Simulation summary

- KCr3S3 (P63/m): r2SCAN electron band mass 1.30 m₀
- ZnIn2S2Se2 (P1): r2SCAN+SOC electron band mass 0.18 m₀